Computed values

1. Pd2Ni3 (#12): DFT (PBEsol) (remark: another spin order may be lower) magnetic moment 2.81 μB per formula unit
2. MgMnWBr7 (#13): r2SCAN+U+rVV10 magnetic moment 0.00 μB per formula unit
3. CoBeB3 (Pmn21): DFT (r2SCAN) magnetic moment 0.00 μB per formula unit
4. sodium tetrafluoroaurate (NaAuF4) (#124): DFT (r2SCAN) magnetic moment 0.00 μB per formula unit
5. La4Zn2O (#139): DFT (r2SCAN) magnetic moment 0.00 μB per formula unit
6. zinc-blende InAs (F-43m): HSE06+D3 magnetic moment 0.00 μB per formula unit
7. V3O5F (#2): r2SCAN+U magnetic moment 4.00 μB per formula unit
8. potassium lanthanum fluoride (KLaF4) (#141): r2SCAN+rVV10 magnetic moment 0.00 μB per formula unit
9. TbNi4Si (#65): DFT (r2SCAN) (remark: 4f moments left out) magnetic moment 0.00 μB per formula unit
10. CsMgH3 (Pmmn): r2SCAN+rVV10 magnetic moment 0.00 μB per formula unit
11. BaCd (#221): DFT (r2SCAN) magnetic moment 0.00 μB per formula unit
12. stannic oxide (SnO2) (#43): DFT (r2SCAN) magnetic moment 0.00 μB per formula unit